We ran r²SCAN+rVV10 on intermetallic LaSn<sub>2</sub>Bi (space group No. 123) and found that its permittivity at 633 nm (ε1) is -13 and its permittivity at 633 nm (ε2) is 21.
When the yttrium platinum silicide Y<sub>3</sub>Pt<sub>7</sub>Si<sub>4</sub> (space group No. 12) is calculated with r2SCAN, the permittivity at 633 nm (ε1) is 4.8 and the permittivity at 633 nm (ε2) is 15.
When intermetallic Sr<sub>4</sub>CuGa<sub>3</sub> (space group No. 25) is calculated with r2SCAN, the permittivity at 633 nm (ε1) is -3.6 and the permittivity at 633 nm (ε2) is 10.
When intermetallic NbGaAl<sub>2</sub> (space group No. 119) is calculated with r2SCAN, the permittivity at 633 nm (ε1) is 17 and the permittivity at 633 nm (ε2) is 26.
We ran r2SCAN on intermetallic ScNi<sub>2</sub>Al<sub>5</sub> (space group No. 71) and found that its permittivity at 633 nm (ε1) is -1.4 and its permittivity at 633 nm (ε2) is 32.
When CuSSe (space group No. 31) is calculated with r2SCAN, the permittivity at 633 nm (ε1) is 1.3 and the permittivity at 633 nm (ε2) is 2.8.
We ran r2SCAN on intermetallic ScZn<sub>12</sub> (space group No. 139) and found that its permittivity at 633 nm (ε1) is 5.3 and its permittivity at 633 nm (ε2) is 32.
When RhBiSb (space group P21/c) is calculated with r2SCAN, the permittivity at 633 nm (ε1) is 9.7 and the permittivity at 633 nm (ε2) is 25.
When La2Au4AlGe3 (space group P-4m2) is calculated with r2SCAN, the permittivity at 633 nm (ε1) is 3.1 and the permittivity at 633 nm (ε2) is 20.
We ran r2SCAN on intermetallic Zr<sub>3</sub>Cu<sub>4</sub>Ga<sub>4</sub> (space group No. 71) and found that its permittivity at 633 nm (ε1) is 1.5 and its permittivity at 633 nm (ε2) is 20.
We ran r2SCAN on intermetallic SrScPt (space group No. 129) and found that its permittivity at 633 nm (ε1) is -5.9 and its permittivity at 633 nm (ε2) is 14.
We ran r2SCAN on the scandium zinc nitride Sc<sub>2</sub>ZnN (space group No. 63) and found that its permittivity at 633 nm (ε1) is 1.4 and its permittivity at 633 nm (ε2) is 12.
We ran r2SCAN on the nickel tin selenide Ni<sub>3</sub>Sn<sub>2</sub>Se<sub>2</sub> (space group No. 166) and found that its permittivity at 633 nm (ε1) is 1.4 and its permittivity at 633 nm (ε2) is 17.
When ScPdGe (space group Pnma) is calculated with r2SCAN, the permittivity at 633 nm (ε1) is 2.9 and the permittivity at 633 nm (ε2) is 17.
When Cu15Zn (space group P4/mmm) is calculated with r2SCAN, the permittivity at 633 nm (ε1) is -11 and the permittivity at 633 nm (ε2) is 7.2.
We ran r2SCAN on intermetallic Mg<sub>2</sub>ZnSn (space group No. 123) and found that its permittivity at 633 nm (ε1) is -16 and its permittivity at 633 nm (ε2) is 30.
We ran r2SCAN on the yttrium copper phosphide YCu<sub>4</sub>P<sub>2</sub> (space group No. 136) and found that its permittivity at 633 nm (ε1) is 5.6 and its permittivity at 633 nm (ε2) is 13.
We ran r2SCAN on intermetallic NiIrZnGa (space group No. 216) and found that its permittivity at 633 nm (ε1) is -2.2 and its permittivity at 633 nm (ε2) is 17.
We ran r2SCAN on the indium arsenide In<sub>8</sub>As (space group No. 139) and found that its permittivity at 633 nm (ε1) is -35 and its permittivity at 633 nm (ε2) is 24.
When As<sub>3</sub>BiSe<sub>2</sub>Y<sub>6</sub> (space group No. 12) is calculated with r²SCAN+rVV10, the permittivity at 633 nm (ε1) is 6.4 and the permittivity at 633 nm (ε2) is 4.8.
When the lanthanum zinc silicide LaZn<sub>4</sub>Si<sub>3</sub> (space group No. 123) is calculated with r2SCAN, the permittivity at 633 nm (ε1) is -3.1 and the permittivity at 633 nm (ε2) is 23.
We ran r2SCAN on AsCSb<sub>2</sub>Zr<sub>4</sub> (space group No. 164) and found that its permittivity at 633 nm (ε1) is 3.0 and its permittivity at 633 nm (ε2) is 24.
We ran r2SCAN on intermetallic Ca<sub>8</sub>Rh<sub>3</sub>Au<sub>2</sub> (space group No. 65) and found that its permittivity at 633 nm (ε1) is -8.0 and its permittivity at 633 nm (ε2) is 13.
When As<sub>3</sub>GeSc<sub>8</sub>Te<sub>4</sub> (space group No. 166) is calculated with r2SCAN, the permittivity at 633 nm (ε1) is 6.7 and the permittivity at 633 nm (ε2) is 11.